{"compound": "Cu4HfSi2", "space_group": "P42/mnm, #136", "method": "r2SCAN", "volume of the unit cell (Z = 2) [Å³]": 185.6}
{"compound": "Rb4B4Se5S7", "space_group": "P1, #1", "method": "LDA", "volume of the unit cell [Å³]": 457.3, "number of atoms in the cell": 20, "volume per atom [Å³]": 22.87}
{"compound": "TaHfNb2C2N2", "space_group": "C2/m, #12", "method": "r2SCAN", "volume of the unit cell (Z = 4) [Å³]": 359.4}
{"compound": "Bi2Pb2STe4", "space_group": "R3m, #160", "method": "r2SCAN+rVV10", "volume of the unit cell (hexagonal axes) [Å³]": 906.6, "number of formula units Z": 3}
{"compound": "C40 NbSi2", "space_group": "P6222", "method": "r2SCAN", "volume of the unit cell (9 atoms) [Å³]": 131.0, "volume per atom [Å³]": 14.56}
{"compound": "Al2In2NAs3", "space_group": "P3m1, #156", "method": "PBEsol", "volume of the unit cell (8 atoms) [Å³]": 175.7}
{"compound": "cobalt orthogermanate", "space_group": "Imma, #74", "method": "r2SCAN+U", "volume of the unit cell (28 atoms) [Å³]": 281.7}
{"compound": "V2WTaGe2", "space_group": "P4mm, #99", "method": "r2SCAN", "volume of the unit cell (Z = 1) [Å³]": 88.83}
{"compound": "CrHfN", "space_group": "P4/nmm, #129", "method": "SCAN", "volume of the unit cell [Å³]": 69.60, "number of formula units Z": 2}
{"compound": "CuWNi2", "space_group": "P4/mmm, #123", "method": "rMS-RPBEl", "volume of the unit cell (4 atoms) [Å³]": 48.21}
{"compound": "CuPbTe2", "space_group": "P4/mmm, #123", "method": "LDA", "volume of the unit cell (4 atoms) [Å³]": 106.6}
{"compound": "perovskite potassium magnesium trifluoride", "method": "PBEsol", "volume of the unit cell (5 atoms) [Å³]": 63.60, "volume per atom [Å³]": 12.72}
{"compound": "Ti4C3N", "space_group": "R-3m, #166", "method": "PBE", "volume of the unit cell (hexagonal axes, Z = 3) [Å³]": 240.5}
{"compound": "α-quartz silicon dioxide", "space_group": "P3221, #154", "method": "WC", "volume of the unit cell (Z = 3) [Å³]": 108.3}
{"compound": "AlIn3Sb4", "space_group": "R3m, #160", "method": "optB88-vdW", "volume of the unit cell (hexagonal axes, 24 atoms) [Å³]": 847.4, "volume per atom [Å³]": 35.31}
{"compound": "rock salt chromium mononitride", "space_group": "Fm-3m, #225", "method": "revTPSS", "remark": "not the ground state; doubtful", "volume of the unit cell (Z = 4) [Å³]": 71.64}
{"compound": "copper selenophosphate", "space_group": "I-42m, #121", "method": "r2SCAN", "volume of the unit cell [Å³]": 327.0, "number of atoms in the cell": 16}
{"compound": "MoW4Ta3", "space_group": "P4/mmm, #123", "method": "PBEsol", "volume of the unit cell (Z = 1) [Å³]": 130.1}
{"compound": "fcc cobalt monohydride", "method": "r2SCAN", "volume of the unit cell (Z = 4) [Å³]": 53.60}
{"compound": "MgCd3S2Se2", "space_group": "P3m1, #156", "method": "MACE-MPA-0 (machine-learned potential)", "volume of the unit cell [Å³]": 220.0, "number of formula units Z": 1}
{"compound": "CuSbS3", "space_group": "R-3, #148", "method": "r2SCAN+rVV10", "volume of the unit cell (hexagonal axes, 30 atoms) [Å³]": 620.7, "volume per atom [Å³]": 20.69}
{"compound": "SbGa3N4", "space_group": "Cm, #8", "method": "PET-OMat-S (machine-learned potential)", "volume of the unit cell [Å³]": 256.7, "number of formula units Z": 2}
{"compound": "Nb3Sr2BaO9", "space_group": "P4/mmm, #123", "method": "MACE-MPA-0 (machine-learned potential)", "volume of the unit cell (15 atoms) [Å³]": 207.1, "volume per atom [Å³]": 13.81}
{"compound": "TeS", "space_group": "P63mc, #186", "method": "PBEsol", "volume of the unit cell (Z = 2) [Å³]": 153.7, "volume per atom [Å³]": 38.43}